DFT results

* MgAl2GeN4 (I-42m): DFT-LDA volume of the unit cell 173.5 Å³, number of formula units Z 2
* Al2RuFeO6 (R3): DFT (PBEsol) (remark: doubtful) volume of the unit cell (hexagonal axes) 280.8 Å³, number of atoms in the cell 30, volume per atom 9.359 Å³
* Ga2IrO6 (Pnnm): DFT (r2SCAN) volume of the unit cell 193.0 Å³, number of formula units Z 2
* Na3BaCa2Sb2Bi (Amm2): PET-OMAD-S+D3(BJ) (machine-learned potential) volume of the unit cell 514.6 Å³, number of formula units Z 2, volume per atom 28.59 Å³
* Y2AlSn2 (Immm): DFT (PBEsol) volume of the unit cell (10 atoms) 246.9 Å³
* NiCs2Sb2 (Ibam): DFT (r2SCAN) volume of the unit cell (Z = 4) 824.8 Å³
* RuMoV2 (Fm-3m): DFT (r2SCAN) volume of the unit cell 220.0 Å³, number of atoms in the cell 16
* rhombohedral CrLaO3: DFT (PBE) volume of the unit cell (hexagonal axes) 356.0 Å³, number of atoms in the cell 30, volume per atom 11.87 Å³
* Mo4HfZrN6 (P-3m1): SevenNet-0 (machine-learned potential) volume of the unit cell 129.1 Å³, number of formula units Z 1
* Be3WN4 (P-43m): hybrid DFT (HSE06) volume of the unit cell (8 atoms) 70.96 Å³
* Zn5HgS4Se2 (Cm): PET-OMAD-S (machine-learned potential) volume of the unit cell (24 atoms) 507.0 Å³
* AgPdSrBa (Amm2): DFT (r2SCAN) volume of the unit cell 250.4 Å³, number of atoms in the cell 8
* In3AlSb4 (P-43m): DFT (PBEsol) volume of the unit cell 265.4 Å³, number of formula units Z 1, volume per atom 33.18 Å³
* Hf6O (P-31m): DFT (PBEsol) volume of the unit cell 132.6 Å³, number of formula units Z 1, volume per atom 18.94 Å³
* D022 VPd3 (I4/mmm): DFT (PBEsol) volume of the unit cell 112.1 Å³, number of formula units Z 2
* rutile WO2 (P4_2/mnm): DFT (r2SCAN) volume of the unit cell (6 atoms) 66.58 Å³, volume per atom 11.10 Å³